PbCdUO6 (Cmmm) | r²SCAN | net spin moment 0.0 μB per atom